Computed values

a Hf3Pt/a-ZrO2 stack was studied in r2SCAN with HSE06 band edges (remark: a learned potential made the glass; doubtful), where its Schottky barrier Φp equals 4.238 eV.

crystalline Hf3TaC4 on amorphous HfO2 was studied in r2SCAN with HSE06 band edges (remark: a learned potential made the glass; doubtful), where its Schottky barrier Φp equals 3.887 eV.

Within r2SCAN with HSE06 band edges, crystalline MoRu on amorphous Al2O3 with 4.5 O/nm² between them (remark: a learned potential made the glass; doubtful) is found to have a Schottky barrier Φp of 3.742 eV.

Within r2SCAN with HSE06 band edges, a crystalline Ru/a-ZrO2 stack, interfacial oxygen 7 nm⁻² (remark: a learned potential made the glass; doubtful) is found to have a Schottky barrier Φp of 2.519 eV.

Within r2SCAN with HSE06 band edges, an AgV/a-ZrO2 stack (remark: a learned potential made the glass; doubtful) is found to have a Schottky barrier Φp of 3.97 eV.

Within r2SCAN with HSE06 band edges, a crystalline Ru3Pt/a-Al2O3 stack (remark: a learned potential made the glass; doubtful) is found to have a Schottky barrier Φp of 3.387 eV.

Within r2SCAN with HSE06 band edges, a NiSi3/a-HfSiO4 stack (remark: a learned potential made the glass; doubtful) is found to have a Schottky barrier Φp of 4.47 eV.

the a-Al0.8Zr0.2O1.6/4H-SiC interface was studied in r2SCAN with hybrid band edges (remark: a learned potential made the glass), where its valence band offset (VBO, barrier for holes) equals 2.557 eV.

a HfPt/a-HfO2 stack was studied in r2SCAN with HSE06 band edges (remark: a learned potential made the glass; doubtful), where its Schottky barrier Φp equals 4.283 eV.

Within r2SCAN with HSE06 band edges, a Ca/a-HfSiO4 stack (remark: a learned potential made the glass; doubtful) is found to have a Schottky barrier Φp of 5.15 eV.

amorphous P0.8Ti0.2O2.4 on 4H-SiC was studied in r2SCAN with hybrid band edges (remark: a learned potential made the glass), where its valence band offset (VBO, barrier for holes) equals 0.764 eV.

the a-Ti0.8Hf0.2O2/1L-WS2 interface was studied in r2SCAN with hybrid band edges (remark: a learned potential made the glass; this method failed its lab check), where its valence band offset (VBO, barrier for holes) equals 2.522 eV.

Within r2SCAN with HSE06 band edges, an OsRu/a-ZrO2 stack (remark: a learned potential made the glass; doubtful) is found to have a Schottky barrier Φp of 3.395 eV.

a crystalline Ta3HfC4/a-HfO2 stack was studied in r2SCAN with HSE06 band edges (remark: a learned potential made the glass; doubtful), where its Schottky barrier Φp equals 4.029 eV.

Within r2SCAN with HSE06 band edges, a Ti3Ta/a-ZrO2 stack (remark: a learned potential made the glass; doubtful) is found to have a Schottky barrier Φp of 4.14 eV.

Au(110) deposited on Bi12SiO20(110) was studied in r2SCAN+rVV10 with HSE06 band edges (remark: this method failed a lab check: a barrier's change between two metals on one substrate), where its Schottky barrier Φp equals 2.35 eV.

the a-Zr0.7Nb0.3O2.15/4H-SiC interface was studied in r2SCAN with hybrid band edges (remark: a learned potential made the glass), where its valence band offset (VBO, barrier for holes) equals 1.996 eV.

Within r2SCAN with HSE06 band edges, a crystalline W3ScN4/a-HfO2 stack, interfacial oxygen 2 nm⁻² (remark: a learned potential made the glass; doubtful) is found to have a Schottky barrier Φp of 3.997 eV.

an Os3Au/a-SiO2 stack was studied in r2SCAN with HSE06 band edges (remark: a learned potential made the glass; doubtful), where its Schottky barrier Φp equals 4.701 eV.

Within r2SCAN with HSE06 band edges, In3W on amorphous ZrO2 (remark: a learned potential made the glass; doubtful) is found to have a Schottky barrier Φp of 3.917 eV.

Within r2SCAN with hybrid band edges, amorphous Ti0.9Nb0.1O2.05 on GaN (remark: a learned potential made the glass) is found to have a valence band offset (VBO, barrier for holes) of 0.887 eV.

Within r2SCAN with HSE06 band edges, largely disordered Sr3Cr on amorphous ZrO2 with 2 O/nm² between them (remark: a learned potential made the glass; doubtful) is found to have a Schottky barrier Φp of 4.418 eV.

an OsTa/a-Al2O3 stack was studied in r2SCAN with HSE06 band edges (remark: a learned potential made the glass; doubtful), where its Schottky barrier Φp equals 4.368 eV.

the a-Si0.8B0.2O1.9/GaN interface was studied in r2SCAN with hybrid band edges (remark: a learned potential made the glass), where its valence band offset (VBO, barrier for holes) equals 2.757 eV.